Computed values

MACE-MPA-0 (machine-learned potential) predicts that a (010) slab of Co2Mn (#63) (d_slab = 12.7 Å) has a surface energy γ of 2.2 J/m^2.
DFT (r2SCAN) gives the (102) surface of Mg4Ga7AlSn4N16 (I-4) (remark: may be polar) a surface energy γ of 2.5 J/m^2.